Calculated properties

SbFeNi2O6 (No. 14) by DFT-r2SCAN (remark: another spin order may be lower) → net moment per formula unit 1.0 μB
Co3CuAl2 (No. 8) by DFT-PBEsol (remark: another spin order may be lower) → net moment per formula unit 2.73 μB
LiGaO2 (No. 227) by DFT-r2SCAN → net moment per formula unit 0.00 μB
ZrCl (No. 166) by optB86b-vdW → net moment per formula unit 0.00 μB
Tl3MoO4(HTeO3)·2H2O (No. 2) by r2SCAN+rVV10 → net moment per formula unit 0.00 μB
Fe3Sn (No. 225) by DFT (LDA) → net moment per formula unit 5.25 μB
Ba4Fe4O9 (No. 47) by r2SCAN+U (remark: the magnetic order is undecided) → net moment per formula unit 0.00 μB
Mn2CdZn (No. 225) by DFT-r2SCAN → net moment per formula unit 0.00 μB